Within DFT (r2SCAN), Si2MoVN4 (space group P3m1) is found to have a unit-cell volume (8 atoms) of 84.01 Å³.
molybdenum monophosphide (space group P6$_{3}$/mmc, #194) was studied in SevenNet-0 (machine-learned potential), where its volume of the conventional unit cell equals 58.73 Å³ and its number of atoms in the cell equals 4.
yttrium gold oxide (YAuO$_{2}$) (space group R-3m, #166) was studied in DFT (r2SCAN), where its unit cell volume (hexagonal axes) equals 198.0 Å³ and its number of formula units Z equals 3.
intermetallic Co$_{6}$CuPd (space group Pmm2, #25) was studied in EAM (force field), where its volume of the conventional unit cell equals 93.82 Å³ and its number of atoms in the cell equals 8.
Within GFN1-xTB (tight binding), Al$_{3}$InP$_{3}$Sb (space group Pmm2, #25) is found to have a conventional cell volume of 184.7 Å³ and a number of atoms in the cell of 8.
Al2AsP (space group C222) was studied in DFT (r2SCAN), where its unit cell volume equals 520.2 Å³ and its number of atoms in the cell equals 24.
fcc cobalt monohydride was studied in DFT (r2SCAN), where its unit-cell volume (Z = 4) equals 50.42 Å³.
Cl$_{2}$NbSe$_{2}$ (space group P-1, #2) was studied in r2SCAN+rVV10, where its volume of the conventional unit cell equals 237.8 Å³ and its number of formula units Z equals 2.